Simulation summary

Q: What does DFT-r2SCAN give for BaSr11Al4O16F4 (space group P422)?
A: The ΔE_hull is 1 meV atom⁻¹, the atomisation energy per atom is 5.72 eV/atom and the D_calc is 4.97 g cm⁻³.